Crystal & Space group & Case & Functional & Remark & Average lattice thermal conductivity at 300 K (r2SCAN) [W/mK] & Smallest principal value of the lattice thermal conductivity tensor at 300 K from the Boltzmann transport equation with r²SCAN [W/mK] & κ$_{L}$ anisotropy (max/min) at 300 K from the r²SCAN phonon BTE \\
\hline
ZrTiRu$_{4}$Sn$_{2}$ & P4/mmm & temperature: 300 & Boltzmann equation in r2SCAN & without scattering by electrons & 17.7 & 17.23 & 1.04 \\